Calculated properties

[DFT-r2SCAN] MnFe3Si4 (R3): density = 6.25 g/cm³, energy above competing phases = 26 meV/atom, cohesive energy = 4.77 eV/atom, states at Fermi level = 0.53 per eV per atom
[DFT-r2SCAN] ordered Sr0.5Ca0.5O (P4/nmm), 4 + 4 superlattice: density = 4.229 g/cm³, mean distance to the nearest neighbour = 2.421 Å, lattice constant a = 3.546 Å, lattice constant c = 19.95 Å, mean distance from Sr to its 6 nearest neighbours = 2.541 Å, mean distance from Ca to its 6 nearest neighbours = 2.464 Å
[r2SCAN+rVV10] Hf0.64Sc0.28Zr0.08O1.307N0.369 glass (remark: a learned potential made the glass): density = 7.96 g/cm³
[DFT-r2SCAN] Mg2Ni6BC (Fm-3m): density = 6.38 g/cm³
[DFT-r2SCAN] glassy Fe74B18Co5Nb2Cu1 (remark: a learned potential made the glass; some cells are partly ordered): density = 7.50 g/cm³
[a learned potential] 60Al2O3-30.4MgO-9.6SiO2 glass (mol%): density = 2.864 g/cm³, number density = 84.838 atoms/nm³, mean coordination of the cations = 4.426
[DFT-r2SCAN] amorphous Co66P24B10 (remark: a learned potential made the glass): density = 7.593 g/cm³, mean coordination = 11.135, mean bond length = 2.404 Å, formation energy = -0.174 eV/atom
[vdW-DF-cx] LiSrAs (Pnma): density = 4.12 g/cm³, energy above competing phases = -73 meV/atom
[r2SCAN+U] Sr3Co2O6 (C2/c): density = 5.69 g/cm³
[DFT-r2SCAN] Rb4Ba4TiNb2WO15(O2) (P1): density = 4.89 g/cm³, energy above competing phases = 36 meV/atom, cohesive energy = 5.66 eV/atom
[DFT-r2SCAN] YHfN2 (Fd-3m): density = 9.52 g/cm³, energy above competing phases = -15 meV/atom, cohesive energy = 6.99 eV/atom, states at Fermi level = 0.20 per eV per atom
[DFT-r2SCAN] Ba6ZrS8 (Fm-3m): density = 3.91 g/cm³, energy above competing phases = 33 meV/atom, cohesive energy = 5.07 eV/atom
[DFT-r2SCAN] Mg3Zn2SeTe4 (R3m): density = 4.343 g/cm³, mean distance to the nearest neighbour = 2.662 Å, lattice constant a = 4.396 Å, lattice constant c = 54.35 Å, mean distance from the Mg site to its 4 nearest neighbours = 2.740 Å
[r2SCAN+rVV10] 71.5SiO2-24.9ZrO2-3.6B2O3 glass (mol%) (remark: a learned potential made the glass; the cells have voids): density = 2.80 g/cm³
[DFT-r2SCAN] Ir0.5Ge0.5O2 (P42/mnm), chemically disordered alloy: density = 9.08 g/cm³
[r2SCAN+U] LaNi2O3(NO2) (P21): density = 5.48 g/cm³, energy above competing phases = 90 meV/atom